Calculated properties

Q: What does r2SCAN give for Hf3N2Sn (P63/mmc)?
A: The unit cell volume (12 atoms) is 178.0 Å³.

Q: What does HSE06 give for Al4Ta2Ti (I4/mmm)?
A: The unit cell volume (14 atoms) is 237.1 Å³.

Q: What does PBEsol give for CdGd3Pd3Sn2 (Amm2)?
A: The unit cell volume is 385.4 Å³ and the number of atoms in the cell is 18.

Q: What does r2SCAN give for Ga6MgRu5 (Immm)?
A: The unit cell volume (Z = 2) is 333.1 Å³.

Q: What does SevenNet-0 (machine-learned potential) give for AlMn3Nb2 (P63/mmc)?
A: The unit cell volume is 167.9 Å³ and the number of formula units Z is 2.

Task: estimate the PET-OMat-S (machine-learned potential) result for CTiW (P3m1).
Answer: unit cell volume 37.99 Å³ and number of atoms in the cell 3

Q: What does r2SCAN give for Ni9Sb2Ta (Pmmn)?
A: The unit cell volume (24 atoms) is 296.2 Å³.

Task: estimate the r2SCAN result for Co2Hf3Ni2Si4 (Imm2).
Answer: unit cell volume 302.3 Å³ and number of formula units Z 2

Task: estimate the MS1 result for NiPdSb (F-43m).
Answer: unit cell volume (12 atoms) 201.5 Å³ and volume per atom 16.79 Å³

Q: What does PET-MAD-S 1.6 (machine-learned potential) give for Hf2N4TaTi (I-4m2)?
A: The unit cell volume is 174.3 Å³ and the number of atoms in the cell is 16.

Task: estimate the vdW-DF-C09 result for Ga2Hg2Mn (Fmmm) (remark: not the ground state).
Answer: unit cell volume 389.9 Å³ and number of formula units Z 4

Task: estimate the r2SCAN result for Li4SrGa (Pmma).
Answer: unit cell volume (12 atoms) 288.8 Å³

Task: estimate the HSE12 result for C4CrMo4Ta (P2/m).
Answer: unit cell volume 113.8 Å³, number of formula units Z 1 and volume per atom 11.38 Å³

Task: estimate the PBE result for Y4Sb2Se3 (P-43m).
Answer: unit cell volume 328.0 Å³ and number of atoms in the cell 9

Task: estimate the PBEsol result for N2SnZn (R3m).
Answer: unit cell volume (hexagonal axes) 161.4 Å³ and number of atoms in the cell 12

Task: estimate the PBEsol result for Mg2S7Zn5 (R3m).
Answer: unit cell volume (hexagonal axes, 42 atoms) 845.1 Å³

Q: What does optPBE-vdW give for Mg3Be2CdTe6 (Cm)?
A: The unit cell volume is 735.2 Å³, the number of atoms in the cell is 24 and the volume per atom is 30.64 Å³.

Q: What does r2SCAN give for FeHfPb (Pnma)?
A: The unit cell volume is 223.0 Å³ and the number of atoms in the cell is 12.

Task: estimate the SevenNet-l3i5 (machine-learned potential) result for CN3NbTi3 (Pmm2).
Answer: unit cell volume (Z = 1) 80.94 Å³ and volume per atom 10.12 Å³

Task: estimate the r2SCAN result for Mg4IrCuSn2 (P-6m2).
Answer: unit cell volume 154.0 Å³ and number of formula units Z 1

Q: What does r2SCAN give for CdHSbSr (P4/nmm)?
A: The unit cell volume (8 atoms) is 186.6 Å³.

Q: What does r2SCAN-L give for Br2Cl2Cs2I2Ta (Fmmm)?
A: The unit cell volume (Z = 4) is 1320 Å³.

Q: What does PBEsol give for GeSiW (P4/mmm)?
A: The unit cell volume is 84.87 Å³, the number of formula units Z is 2 and the volume per atom is 14.14 Å³.

Q: What does r2SCAN give for CoLa4Sn8 (Pmm2)?
A: The unit cell volume (13 atoms) is 368.6 Å³.